DFT results

With r2SCAN, we obtain for ZnCN2 (space group I-42d, no. 122) a unit cell volume (Z = 8) of 417.6 Å³.
Calculations on CaCuSi (space group P63/mmc) with LDA yield a unit cell volume (Z = 2) of 113.5 Å³ and a volume per atom of 18.91 Å³.